Calculated properties

Q: What does r2SCAN give for LaFeIrSi2 in I-4m2?
A: The unit cell volume (Z = 2) is 172.5 Å³.

Q: What does r2SCAN give for CuZn2S2I in P3m1?
A: The unit cell volume is 131.5 Å³ and the number of atoms in the cell is 6.

Q: What does r2SCAN give for BaSr4Ga2 in Cmmm?
A: The unit cell volume (Z = 2) is 588.8 Å³.

Q: What does PBEsol give for FePdNi2 in P4/mmm?
A: The unit cell volume is 47.43 Å³ and the number of atoms in the cell is 4.

Task: estimate the LDA result for SnGeO2 in Cmc2_1.
Answer: unit cell volume 243.3 Å³ and number of formula units Z 4

Task: estimate the r2SCAN+rVV10 result for Ru3GaAs2 in Pnma.
Answer: unit cell volume 352.6 Å³ and number of formula units Z 4

Q: What does PBEsol give for Ti5NbN6 in C2/m?
A: The unit cell volume (Z = 2) is 228.1 Å³.

Q: What does r2SCAN give for Zr2V2SiGe in I4mm?
A: The unit cell volume is 199.3 Å³ and the number of formula units Z is 2.